{"formula": "SrPbF6 (strontium hexafluoroplumbate)", "sg": "#148", "xc": "r2SCAN+rVV10", "unit cell volume (hexagonal axes) [Å³]": 404.2, "number of formula units Z": 3}
{"formula": "V4Cr", "sg": "#87", "xc": "r2SCAN meta-GGA", "unit cell volume (Z = 2) [Å³]": 128.3}
{"formula": "ZnAl2GeN4", "sg": "I-42m", "xc": "HSE06+D3", "unit cell volume (Z = 2) [Å³]": 169.6}
{"formula": "beta-copper gallium oxide", "xc": "MACE-MPA-0 (machine-learned potential)", "unit cell volume (16 atoms) [Å³]": 198.5}
{"formula": "In4NPAs2", "sg": "I-4", "xc": "r2SCAN50", "unit cell volume [Å³]": 368.2, "number of atoms in the cell": 16}
{"formula": "NiSn3P4", "sg": "#121", "xc": "DFT (PBEsol)", "unit cell volume [Å³]": 362.1, "number of atoms in the cell": 16}
{"formula": "Ga5P4Sb", "sg": "Cm", "xc": "GFN1-xTB (tight binding)", "unit cell volume [Å³]": 471.7, "number of atoms in the cell": 20}
{"formula": "Tl2Al2SSe3", "sg": "P3m1", "xc": "PBE+D3(BJ)", "unit cell volume [Å³]": 209.3, "number of atoms in the cell": 8}
{"formula": "K2PbSnP2", "sg": "#156", "xc": "DFT-LDA", "unit cell volume [Å³]": 169.5, "number of formula units Z": 1}
{"formula": "HfSnO4", "sg": "#166", "xc": "SevenNet-0 (machine-learned potential)", "unit cell volume (hexagonal axes, Z = 3) [Å³]": 201.9}
{"formula": "WO3", "sg": "P4/nmm", "xc": "r2SCAN meta-GGA", "unit cell volume [Å³]": 111.5, "number of formula units Z": 2}
{"formula": "Li2SrO2", "sg": "#164", "xc": "r2SCAN meta-GGA", "unit cell volume (45 atoms) [Å³]": 534.1, "volume per atom [Å³]": 11.87}